Computed values

Au2In3PdSc3 (space group No. 189) by r2SCAN → 298 K rms displacement ⟨u_c²⟩^(1/2) of indium atoms 0.097 Å, rms displacement of In perpendicular to c at 298 K 0.082 Å
α-LiNOSi by r2SCAN → rms vibrational amplitude of O in the a direction at 298 K 0.081 Å, rms vibrational amplitude of O in the b direction at 298 K 0.067 Å, 298 K rms displacement ⟨u_c²⟩^(1/2) of oxygen atoms 0.085 Å, rms vibrational amplitude of N in the a direction at 298 K 0.061 Å, rms vibrational amplitude of N in the b direction at 298 K 0.074 Å, 298 K rms displacement ⟨u_c²⟩^(1/2) of nitrogen atoms 0.057 Å
gold sesquioxide (space group No. 43) by r2SCAN → rms vibrational amplitude of Au in the a direction at 298 K 0.061 Å, rms vibrational amplitude of Au in the b direction at 298 K 0.059 Å, 298 K rms displacement ⟨u_c²⟩^(1/2) of gold atoms 0.076 Å, rms vibrational amplitude of O in the a direction at 298 K 0.076 Å, rms vibrational amplitude of O in the b direction at 298 K 0.079 Å, 298 K rms displacement ⟨u_c²⟩^(1/2) of oxygen atoms 0.088 Å
stillwellite-type BLaO5Si (space group No. 144) by r2SCAN → 298 K rms displacement ⟨u_c²⟩^(1/2) of lanthanum atoms 0.071 Å, rms displacement of La perpendicular to c at 298 K 0.068 Å, 298 K rms displacement ⟨u_c²⟩^(1/2) of silicon atoms 0.059 Å, rms displacement of Si perpendicular to c at 298 K 0.063 Å, 298 K rms displacement ⟨u_c²⟩^(1/2) of boron atoms 0.065 Å, rms displacement of B perpendicular to c at 298 K 0.070 Å
GdO4Ru (space group No. 15) by r2SCAN → rms vibrational amplitude of O in the a direction at 298 K 0.077 Å, rms vibrational amplitude of O in the b direction at 298 K 0.077 Å, 298 K rms displacement ⟨u_c²⟩^(1/2) of oxygen atoms 0.078 Å
NaPO3 (space group P-1) by r2SCAN → rms vibrational amplitude of O in the a direction at 298 K 0.112 Å, rms vibrational amplitude of O in the b direction at 298 K 0.116 Å, 298 K rms displacement ⟨u_c²⟩^(1/2) of oxygen atoms 0.117 Å
calcium indium oxide (space group No. 63) by r2SCAN → rms vibrational amplitude of O in the a direction at 298 K 0.076 Å, rms vibrational amplitude of O in the b direction at 298 K 0.077 Å, 298 K rms displacement ⟨u_c²⟩^(1/2) of oxygen atoms 0.083 Å
Mg2SSe2Zn (space group No. 36) by r2SCAN → rms vibrational amplitude of Se in the a direction at 298 K 0.104 Å, rms vibrational amplitude of Se in the b direction at 298 K 0.107 Å, 298 K rms displacement ⟨u_c²⟩^(1/2) of selenium atoms 0.113 Å, rms vibrational amplitude of S in the a direction at 298 K 0.106 Å, rms vibrational amplitude of S in the b direction at 298 K 0.100 Å, 298 K rms displacement ⟨u_c²⟩^(1/2) of sulfur atoms 0.102 Å
C2Ca11N10 (space group No. 136) by r2SCAN → 298 K rms displacement ⟨u_c²⟩^(1/2) of calcium atoms 0.085 Å, rms displacement of Ca perpendicular to c at 298 K 0.097 Å, 298 K rms displacement ⟨u_c²⟩^(1/2) of carbon atoms 0.090 Å, rms displacement of C perpendicular to c at 298 K 0.096 Å, 298 K rms displacement ⟨u_c²⟩^(1/2) of nitrogen atoms 0.104 Å, rms displacement of N perpendicular to c at 298 K 0.109 Å
AgS4ScSn (space group No. 74) by r2SCAN → rms vibrational amplitude of Ag in the a direction at 298 K 0.154 Å, rms vibrational amplitude of Ag in the b direction at 298 K 0.119 Å, 298 K rms displacement ⟨u_c²⟩^(1/2) of silver atoms 0.130 Å, rms vibrational amplitude of Sc in the a direction at 298 K 0.105 Å, rms vibrational amplitude of Sc in the b direction at 298 K 0.111 Å, 298 K rms displacement ⟨u_c²⟩^(1/2) of scandium atoms 0.114 Å
cuprous tetrachloroaluminate (space group No. 33) by r2SCAN+rVV10 → rms vibrational amplitude of Cl in the a direction at 298 K 0.168 Å, rms vibrational amplitude of Cl in the b direction at 298 K 0.170 Å, 298 K rms displacement ⟨u_c²⟩^(1/2) of chlorine atoms 0.158 Å
Cs2PdI2Br4 (space group I4/mmm) by r2SCAN+rVV10 → 298 K rms displacement ⟨u_c²⟩^(1/2) of bromine atoms 0.182 Å, rms displacement of Br perpendicular to c at 298 K 0.144 Å